{"formula": "Pd2Nb5Zr3", "sg": "#38", "xc": "PBEsol", "Zr–neighbour distance averaged over the 14 closest atoms [Å]": 3.067}